At the r2SCAN+rVV10 level, Bi1 Si1 Te3 in R-3 shows a modulus of rigidity (G) of 13.4 GPa, an E of 33.8 GPa, a lateral contraction ratio ν of 0.26, a crystal density of 6.12 g/cm3, a bulk modulus under hydrostatic loading of 20.7 GPa and a universal anisotropy factor AU of 2.1.
According to r2SCAN+rVV10, a (20-23)-oriented surface of Rb1 Sc1 Te2 in P6_3/mmc has a γ_surf of 0.48 J m⁻².
At the DFT-HSE06 level, Br1 N1 Sr2 in P6_3/mmc shows a calculated VBM–CBM gap of 2.97 eV.
At the DFT-HSE06 level, Cd replacing Ta (CdTa) in non-crystalline Ta–O (28.6 at.% Ta and 71.4 at.% O) (remark: this method missed its lab check; a learned potential made the glass) shows a site-to-site standard deviation of the vertical transition level (-2 → -3) relative to the valence band maximum of 0.23 eV.
At the spin-polarised G₀W₀@HSE06 level, Ba2 Cu1 F6 in Cmce shows a height of the lowest empty d state above the conduction band bottom from one-shot GW on top of HSE06 of 0.00 eV.
According to DFT-HSE06, Rb4LiMn3Br12 in Im-3m has a calculated band gap in one spin channel of 4.48 eV.
At the DFT-HSE06 level, Sr4O(SeO3)Se2 in Pm shows a calculated Eg^dir of 3.39 eV and a calculated band gap in the presence of spin-orbit coupling of 3.32 eV.
At the r2SCAN+rVV10 level, P-6m2 WN(0001) on a Cm AlGa3N4(010) [wurtzite (11-20)] substrate shows a shortest distance across the interface of 1.83 Å and a dipole potential step across the interface of 1.95 eV.
At the DFT-r2SCAN level, i-MAX Zr2Cr4Al3C3 shows a C 2p orbital occupancy per atom of 3.2 and a centroid of the occupied C 2p PDOS (EF = 0) of -4.44 eV.
According to r2SCAN + spin-orbit coupling, Os1 Si1 Zr1 in Pnma (remark: The undoped crystal's own electrons and holes change the coefficient by 10 μV/K or more up to 10²⁰ per cm³ at 300 K, up to 10²¹ at 600 K and up to 10²¹ at 900 K, and the second set's often at heavier doping and lower temperature too. Those values, of which some even have their sign reversed, hang on the overlap, and on giving electrons and holes the same relaxation time. HSE06 gives these bands a gap of 0.02 eV) has a ratio of c-axis electrical conductivity to relaxation time at 300 K without doping of 28 ×10¹⁸ per Ω m s, a ratio of c-axis electrical conductivity to relaxation time at 600 K without doping of 32 ×10¹⁸ per Ω m s and a ratio of c-axis electrical conductivity to relaxation time at 900 K without doping of 40 ×10¹⁸ per Ω m s.
At the DFT-r2SCAN level, a dilute Sn solute in B2 Mn5 Si1 in I4/mcm (remark: it replaces Si; with a chemical potential of -1.13 eV for the replaced atom) shows a solution energy referenced to the solute's elemental chemical potential of 1.74 eV.
At the r2SCAN+U+rVV10 level, Cl12 Ti2 Tl5 in C2 shows an average volume per atom of 27.9 A^3/atom.